Cl$_{i}$ in scheelite-type YVO$_{4}$ was studied in r²SCAN (remark: with the framework broken), where its binding energy of a single interstitial Cl atom equals -4.59 eV.